With HSE06 hybrid DFT, we obtain for VZn2Al (P4/mmm, no. 123) a unit cell volume of 55.64 Å³ and a number of atoms in the cell of 4. With MACE-MPA-0 (machine-learned potential), we obtain for CoPSe (cobalt phosphoselenide) (Pmn2_1, no. 31) a unit-cell volume (Z = 2) of 90.23 Å³. With r2SCAN-L, we obtain for Mg3BeSeTe3 (Pmm2, no. 25) a volume of the conventional unit cell of 228.6 Å³, a number of formula units Z of 1 and a volume per atom of 28.58 Å³. With DFT-LDA, we obtain for InGaSeTe2 (R3m, no. 160) a volume of the conventional unit cell (hexagonal axes, Z = 3) of 388.3 Å³. Calculations on Ag4Au5Zn (P2/m, no. 10) with DFT (PBEsol) yield a unit-cell volume of 165.1 Å³ and a number of formula units Z of 1. Calculations on InGa3Te2Se2 (P1, no. 1) with MACE-MPA-0+D3(BJ) (machine-learned potential) yield a volume of the unit cell of 227.6 Å³ and a number of formula units Z of 1. With r2SCAN+rVV10, we obtain for La2SbO5 (P-1) a volume of the unit cell (32 atoms) of 498.9 Å³. With r2SCAN+U, we obtain for TiV19O20 (I4) a volume of the unit cell (80 atoms) of 812.8 Å³.